Within r2SCAN+rVV10, orthorhombic Ag2CdSBr2 (space group Cmc21, no. 36) is found to have a me* along b of 0.20 mₑ, an electron mass parallel to the a-axis of 0.22 mₑ and an effective electron mass in the c direction of 0.26 mₑ. Within r2SCAN+rVV10, monoclinic Rb2VSe5 (space group C2, no. 5) is found to have an effective electron mass in the c direction of 0.13 mₑ and a me* along b of 14 mₑ. Within r2SCAN+U+rVV10, rhombohedral Tl2MnSnI6 (space group R3, no. 146) is found to have an electron effective mass in the ab plane of 0.76 mₑ and an effective electron mass in the c direction of 0.55 mₑ. Within r2SCAN+rVV10, orthorhombic Rb2AsP2 (space group Fmmm, no. 69) is found to have an effective electron mass in the c direction of 0.58 mₑ, an electron mass parallel to the a-axis of 0.86 mₑ and a me* along b of 1.3 mₑ. Na2CeScCl8 (space group P2/m) was studied in r2SCAN+U, where its me* along b equals 2.9 mₑ. AgBi2InS5 (space group Cmc21) was studied in r²SCAN, where its electron mass parallel to the a-axis equals 0.21 mₑ, its effective electron mass in the c direction equals 1.3 mₑ and its me* along b equals 2.3 mₑ. Within r²SCAN, orthorhombic La2(CN2)NCl (space group Cmmm, no. 65) is found to have an electron mass parallel to the a-axis of 0.91 mₑ, an effective electron mass in the c direction of 0.98 mₑ and a me* along b of 1.6 mₑ. orthorhombic LiY4AgO8 (space group Cmmm, no. 65) was studied in r²SCAN, where its effective electron mass in the c direction equals 0.95 mₑ and its electron mass parallel to the a-axis equals 0.95 mₑ. triclinic C8H11NO3S2 (space group P-1, no. 2) was studied in r2SCAN+rVV10, where its effective electron mass at 4° to the a direction equals 1.7 mₑ, its conduction-band effective mass at 17° to the b direction equals 16 mₑ and its electron effective mass at 6° from the normal to the ab plane equals 43 mₑ. orthorhombic LiHgI3 (space group Cmc21, no. 36) was studied in r2SCAN+rVV10, where its electron mass parallel to the a-axis equals 0.40 mₑ, its effective electron mass in the c direction equals 0.40 mₑ and its me* along b equals 0.93 mₑ. monoclinic LiCuZrSe3 (space group P21/m, no. 11) was studied in r²SCAN, where its me* along b equals 0.31 mₑ, its effective electron mass at 2° to the a direction equals 0.45 mₑ and its electron effective mass at 2° from the normal to the ab plane equals 5.0 mₑ. Within r²SCAN, monoclinic Rb2CdP2O7 (space group P21/c, no. 14) is found to have an electron mass parallel to the a-axis of 0.49 mₑ, a me* along b of 0.50 mₑ and a me* (⊥ ab) of 0.72 mₑ.